DFT results

Formula  Space group  Case  Theory  Remark  Result
trigonal AgAsTeO6  P-31c  As-on-Te antisite  r²SCAN with HSE06 band edges  further charges may be stable  (0/1−) level relative to the valence band maximum 0.67 eV; (0/1−) level's depth below the conduction band minimum 1.44 eV
hexagonal strontium hexagallate  P63mc  -  hybrid DFT (HSE06)  -  N_v*K* (electrons, HSE06) 1; m_e* (HSE06, lightest direction) 0.28 m_e; effective mass m* of electrons along the axis of largest mass from the HSE06 hybrid functional 0.31 m_e; min[E_CB2(k) − E_CB1(k)] for k near the CBM (HSE06) 0.27 eV; assured electron complexity factor (HSE06) 1; assured conduction-band density of states effective mass at the HSE06 level 0.29 m_e
Rh3NiZn4  P4/mmm  Au substituting for Ni, 1 in 4  r²SCAN+rVV10  -  density of electronic states g(E) within roughly 0.4 eV on either side of the Fermi level 0.502 states/eV per atom
orthorhombic indium(III) molybdate  -  -  DFT (r2SCAN)  has imaginary modes  max. polar LO freq. 1009 cm-1